Computed values

2D heterostructure In2Se3-tet/CdI₂ by r2SCAN+rVV10 with HSE06 band edges → conduction band discontinuity ΔEc (positive if higher in In₂Se₃-tet) -0.445 eV